First-principles data

## In2Se3-tet on HfS3
HSE06 with r²SCAN's spin-orbit shift results
theoretical band gap of HfS₃: 1.937 eV
theoretical band gap of In₂Se₃-tet: 1.504 eV

## monolayer arsenene stacked on monolayer platinum ditelluride
HSE06 with r²SCAN's spin-orbit shift results
theoretical band gap of PtTe₂: 0.646 eV
theoretical band gap of arsenene: 2.12 eV